{"formula": "AsPSe8Y2", "sg": "C2", "xc": "HSE06+D3(BJ)", "unit cell volume (24 atoms) [Å³]": 600.9}
{"formula": "Co2Nb4PdSe12", "sg": "C2/m", "xc": "r2SCAN+rVV10", "unit cell volume [Å³]": 810.5, "number of atoms in the cell": 38}
{"formula": "As2GePb", "sg": "I-42d", "xc": "DFT (r2SCAN)", "unit cell volume [Å³]": 424.8, "number of atoms in the cell": 16}
{"formula": "O5V2", "sg": "P4/nmm", "xc": "r2SCAN+U", "unit cell volume [Å³]": 179.6, "number of atoms in the cell": 14, "volume per atom [Å³]": 12.83}
{"formula": "Ag2O2Pd", "sg": "Immm", "xc": "DFT (r2SCAN)", "unit cell volume [Å³]": 136.5, "number of formula units Z": 2, "volume per atom [Å³]": 13.65}
{"formula": "AlGaN4Sb2", "sg": "I-4", "xc": "PET-OMat-S (machine-learned potential)", "unit cell volume [Å³]": 236.5, "number of atoms in the cell": 16, "volume per atom [Å³]": 14.78}
{"formula": "AgBa2Sb", "sg": "Fm-3m", "xc": "r2SCAN+rVV10", "unit cell volume (16 atoms) [Å³]": 563.4}
{"formula": "Al3Ga2N5", "sg": "C2/m", "xc": "SevenNet-l3i5 (machine-learned potential)", "unit cell volume [Å³]": 178.7, "number of atoms in the cell": 20, "volume per atom [Å³]": 8.934}